With hybrid DFT (HSE06), we obtain for rutile TiO₂ (space group P4₂/mnm, No. 136) a unit cell volume of 61.78 Å³ and a number of atoms in the cell of 6. With DFT (LDA), we obtain for Sn6SSe2Te3 (space group C2/m) a unit cell volume (24 atoms) of 660.1 Å³ and a volume per atom of 27.50 Å³. Calculations on As1 Au1 N2 Ti4 (space group P6̄m2, No. 187) with DFT (PBEsol) yield a unit cell volume (8 atoms) of 102.2 Å³. Calculations on ScPtRhZn (space group I-4m2) with hybrid DFT (HSE06) yield a unit cell volume (8 atoms) of 121.7 Å³. Calculations on Sr2PtO2F2 (space group I4/mmm) with DFT (PBEsol) yield a unit cell volume of 207.0 Å³ and a number of atoms in the cell of 14. With r2SCAN+rVV10, we obtain for Br4 Li1 Sn1 Tl1 (space group P2₁/m, No. 11) a unit cell volume of 419.2 Å³ and a number of atoms in the cell of 14. Calculations on Pd4In3Sn (space group R3) with DFT (PBEsol) yield a unit cell volume (hexagonal axes, Z = 3) of 422.4 Å³. Calculations on Ba3 Cd1 S4 (space group I4̄3m, No. 217) with DFT (PBE) yield a unit cell volume (16 atoms) of 440.8 Å³. With r2SCAN+rVV10, we obtain for I1 O12 Sb1 Zn6 (space group R3̄, No. 148) a unit cell volume (hexagonal axes, 60 atoms) of 675.6 Å³. Calculations on L12 TiPd₃ with DFT (PBEsol) yield a unit cell volume of 57.84 Å³ and a number of formula units Z of 1. With DFT (PBE), we obtain for Be1 Ca1 Co1 Ge2 (space group P4/nmm, No. 129) a unit cell volume (Z = 2) of 160.6 Å³ and a volume per atom of 16.06 Å³. With DFT (LDA), we obtain for B2 N1 P1 (space group P6̄m2, No. 187) a unit cell volume (Z = 1) of 46.28 Å³. Calculations on YPt2Si2 (space group P4/nmm) with DFT (PBEsol) yield a unit cell volume (10 atoms) of 168.9 Å³. With r2SCAN+rVV10, we obtain for C₄H₁₂AgCsN₂O₈S₄ (space group C2/c, No. 15) a unit cell volume of 1471 Å³ and a number of atoms in the cell of 128. With MACE-MPA-0 (machine-learned potential), we obtain for Nb2CN (space group Imm2) a unit cell volume of 90.76 Å³ and a number of formula units Z of 2. With DFT (r2SCAN), we obtain for half-Heusler TiNiSb a unit cell volume (Z = 4) of 207.5 Å³. Calculations on N4 Ti3 (space group C2/m, No. 12) with DFT (r2SCAN) yield a unit cell volume (14 atoms) of 148.7 Å³. With hybrid DFT (HSE06), we obtain for I1 O6 Sc1 Sn1 (space group P312, No. 149) a unit cell volume of 128.8 Å³, a number of atoms in the cell of 9 and a volume per atom of 14.31 Å³. With r2SCAN+D3(BJ), we obtain for Ga3 In5 Se6 Te2 (space group Cm, No. 8) a unit cell volume of 936.9 Å³ and a number of atoms in the cell of 32. With DFT (r2SCAN), we obtain for Al1 Cd1 Sb1 Te1 (space group R3m, No. 160) a unit cell volume (hexagonal axes, 12 atoms) of 385.1 Å³ and a volume per atom of 32.09 Å³. With DFT (PBEsol), we obtain for Co1 O2 Sn1 (space group P6₃/mmc, No. 194) a unit cell volume of 96.84 Å³ and a number of formula units Z of 2. Calculations on Rh2InGe (space group Pmmn) with DFT (r2SCAN) yield a unit cell volume of 137.4 Å³ and a number of formula units Z of 2. Calculations on C4 Sc1 V4 (space group I4/m, No. 87) with DFT (PBEsol) yield a unit cell volume of 185.6 Å³ and a number of atoms in the cell of 18. Calculations on Cd1 S2 Zn1 (space group P3m1, No. 156) with DFT (PBEsol) yield a unit cell volume of 87.54 Å³, a number of formula units Z of 1 and a volume per atom of 21.88 Å³. With PET-OMat-S (machine-learned potential), we obtain for C3 Ge2 Si4 Sn1 (space group I4̄m2, No. 119) a unit cell volume (Z = 2) of 311.2 Å³. With r2SCAN+rVV10, we obtain for Cs2 Mg1 Te4 Ti1 (space group Fddd, No. 70) a unit cell volume of 2637 Å³ and a number of formula units Z of 8. With DFT (r2SCAN), we obtain for Ni2 Ta5 Ti1 (space group P4̄m2, No. 115) a unit cell volume (Z = 1) of 127.8 Å³. Calculations on Cu1 H2 In1 O2 (space group C2, No. 5) with DFT (PBEsol) yield a unit cell volume (Z = 2) of 136.5 Å³. With rMS-RPBEl, we obtain for Hg2Li2SrP2 (space group R-3m) a unit cell volume (hexagonal axes) of 447.9 Å³ and a number of formula units Z of 3. With r2SCAN+rVV10, we obtain for Br2 Cu1 (space group Pbca, No. 61) a unit cell volume (12 atoms) of 284.9 Å³. Calculations on Al3 As1 In5 P7 (space group Cm, No. 8) with PET-OMAD-S (machine-learned potential) yield a unit cell volume (32 atoms) of 758.8 Å³. With DFT (PBE), we obtain for ZrNbZn2 (space group Amm2) a unit cell volume of 141.9 Å³, a number of formula units Z of 2 and a volume per atom of 17.73 Å³.